Simulation summary

AuNpCl6 (P-1) was studied in r2SCAN+rVV10 shifted to the HSE06 gap, where its n (λ = 589 nm, E at 59° to c) equals 2.18, its n (λ = 589 nm, E at 30° to a) equals 2.25 and its n (λ = 589 nm, E at 50° to c) equals 2.65. Within r2SCAN+rVV10, Y<sub>2</sub>Te<sub>3</sub> (Fddd) (evaluated at temperature T = 300 K) is found to have a frequency at 50% cumulative lattice thermal conductivity of 30 cm-1 and a frequency at 90% cumulative lattice thermal conductivity of 84 cm-1. Ti<sub>3</sub>Mo (Fm-3m) was studied in DFT (r2SCAN), where its reflectance dip wavelength equals 410 nm and its dip reflectivity R<sub>dip</sub> equals 47 %. Within DFT (r2SCAN), Zr4GaSn (P4/mcc) is found to have a 4d-projected electron count per Zr site in the occupied bands of 3.0, a Zr 4d-band center vs. E<sub>F</sub> (occupied states) of -1.14 eV, a 4s-projected electron count per Ga site in the occupied bands of 1.1, a Ga 4s-band center vs. E<sub>F</sub> (occupied states) of -6.35 eV, a 4p-projected electron count per Ga site in the occupied bands of 2.5 and a Ga 4p-band center vs. E<sub>F</sub> (occupied states) of -1.98 eV.